Calculated properties

Calculations on Mn2F5 (P21) with r2SCAN+U yield a cell volume V (Z = 2) of 173.7 Å³.